First-principles data

HfFe2Si2 [Pbcm]; r²SCAN; DOS at EF with SOC 0.48 per eV per atom; cohesive energy including spin-orbit coupling 5.44 eV atom⁻¹
Zr4C2SbS [P-6m2]; r²SCAN; DOS at EF with SOC 0.36 per eV per atom
TiVWIr [F-43m]; r²SCAN; DOS at EF with SOC 0.10 per eV per atom; cohesive energy including spin-orbit coupling 6.29 eV atom⁻¹
Sc4RhAu2Zn [R-3m]; r²SCAN; DOS at EF with SOC 0.65 per eV per atom
BiTaS4 [C2/m]; r²SCAN+rVV10; DOS at EF with SOC 0.06 per eV per atom
Ag5Au12Ga2 [C2/m]; r²SCAN; DOS at EF with SOC 0.25 per eV per atom
Y3PtAl3 [C2/m]; r²SCAN; DOS at EF with SOC 0.57 per eV per atom; cohesive energy including spin-orbit coupling 4.79 eV atom⁻¹
AgPbCdO4 [Imma]; r²SCAN; DOS at EF with SOC 0.06 per eV per atom
Ta2Co12P7 [P-6]; r²SCAN; DOS at EF with SOC 0.31 per eV per atom; cohesive energy including spin-orbit coupling 5.04 eV atom⁻¹
Sc3Ir2In [P4/mmm]; r²SCAN; DOS at EF with SOC 0.32 per eV per atom
Y3Ir2PdIn2Sn [Amm2]; r²SCAN; DOS at EF with SOC 0.68 per eV per atom
Fe3AuN [Pm-3m]; r²SCAN; DOS at EF with SOC 0.49 per eV per atom